Calculated properties

* orthorhombic MgInTiS4 (Imma): r2SCAN meta-GGA (remark: has imaginary modes; without LO-TO splitting) highest optical phonon frequency at Γ 368 1/cm
* Sr5Ca3Co6Fe2O24 (P1): r2SCAN+U Sr 4d projected DOS at the Fermi level (states/eV per Sr atom) 0.003, Ca 3d projected DOS at the Fermi level (states/eV per Ca atom) 0.004, Co 3d projected DOS at the Fermi level (states/eV per Co atom) 0.10, Fe 3d projected DOS at the Fermi level (states/eV per Fe atom) 0.12, O 2p projected DOS at the Fermi level (states/eV per O atom) 0.13
* rhombohedral InNbO3 (R-3), (0001) face: r2SCAN meta-GGA valence band maximum below the vacuum level 4.65 eV
* BaMgCu (P4/nmm): HSEsol N(E) within ~0.2 eV of E_F 0.771 states/eV per atom
* monoclinic C5H9N3O2 (P2_1/c): r2SCAN+rVV10 shifted to the HSE06 gap refractive index n at 26° from [100] (λ = 589 nm) 1.51, refractive index n along [010] at λ = 589 nm 1.68, n (λ = 589 nm, E at 30° to c) 1.71
* Pr7Co6Al7 (P4/mbm): r2SCAN meta-GGA mean-field transition temperature T_MF without 4f moments 386 K, Curie-Weiss temperature Θ_CW (4f moments not included) -192 K, magnon bandwidth 275 meV, maximum magnon propagation speed 49 km/s, smallest spin wave velocity 23 km/s
* orthorhombic BaAgScSe2S (Cmcm): r2SCAN meta-GGA conduction-band Fröhlich electron–phonon coupling constant 2.80, electron-polaron binding energy E_b 62 meV, polaron mass for electrons 1.4 m_e, hole Fröhlich parameter α_h 2.36, E_bind of the hole polaron 52 meV, polaron-renormalised hole mass 0.88 m_e
* monoclinic Na2O2·8H2O (C2/c): r2SCAN+rVV10 modulus of elasticity in shear 12.4 GPa, Young modulus 32.8 GPa, Poisson coefficient 0.32, crystal density 1.68 g/cm³, bulk modulus 28.9 GPa, elastic anisotropy (universal index) 0.59
* orthorhombic Ca3Ag2Ge3 (Cmcm): r2SCAN meta-GGA volume-normalised absorption cross-section of a small spherical particle in water over 400–700 nm 14 μm²/μm³, volume-normalised absorption cross-section of a small spherical particle in water over 700–1350 nm 7.4 μm²/μm³
* KBaRhO3 (C2/m): r2SCAN meta-GGA net magnetization 0.00 μB per atom
* Mn2IrO4 (P2/m): DFT-LDA theoretical band-gap energy 0.00 eV
* orthorhombic YRu2B2 (Fddd), Mössbauer hyperfine parameters of 99Ru: r2SCAN meta-GGA Ru isomer shift δ (vs. Ru metal) 0.02 mm/s, nuclear quadrupole coupling constant of ruthenium 0.83 mm/s, principal component of the electric field gradient at the ruthenium site 10.7 ×10²¹ V/m², quadrupole asymmetry parameter for ruthenium 0.72
* orthorhombic GaAlPSb (Pmc2_1): DFT (PBEsol) (remark: doubtful: the gap is so narrow that the bands may be inverted) electron band mass 0.12 m_e
* trigonal Ni3Zn2Ge (P-3m1): r2SCAN meta-GGA unscreened plasma energy of the conduction electrons 6.57 eV, lowest bare plasma energy over all polarisations 6.33 eV, lowest plasmon frequency 17.79 eV, plasmonic figure of merit −ε′/ε″ at 633 nm 0.23, solar absorptivity of the opaque material 40 %, VLT (10 nm film) 39 %
* tetragonal ScHfZr4Si4 (P4/m): r2SCAN meta-GGA E_f -0.89 eV per atom
* monoclinic Tl3YSn2Se6 (C2/m): r2SCAN+rVV10 5p orbital population per Sn atom (occupied states) 1.9, 4p orbital population per Se atom (occupied states) 4.5, centroid of the occupied Se 4p PDOS (E_F = 0) -2.81 eV